{"compound": "tetragonal VCrH", "space_group": "P4/nmm", "method": "GGA-PBE", "total spin moment per formula unit [μB]": 0.00}
{"compound": "tetragonal Hf4Fe3Co", "space_group": "P4/mmm", "method": "vdW-DF-cx", "total spin moment per formula unit [μB]": 0.45}
{"compound": "rhombohedral Li2Co3SbO8", "space_group": "R-3m", "method": "PBE+U", "total spin moment per formula unit [μB]": 0.00}
{"compound": "orthorhombic IrPt7Si2", "space_group": "Pmm2", "method": "r²SCAN", "total spin moment per formula unit [μB]": 0.00}
{"compound": "trigonal OsCu2Be3", "space_group": "P-3m1", "method": "r²SCAN", "total spin moment per formula unit [μB]": 0.00}
{"compound": "IrCoAgAl", "space_group": "F-43m", "method": "RPBE", "remark": "another spin order may be lower", "total spin moment per formula unit [μB]": 1.45}
{"compound": "LuMn2AlAs", "space_group": "I4mm", "method": "r²SCAN", "remark": "another spin order may be lower", "total spin moment per formula unit [μB]": 4.75}
{"compound": "tetragonal LuMn2Te5", "space_group": "P4/nmm", "method": "r²SCAN", "total spin moment per formula unit [μB]": 0.00}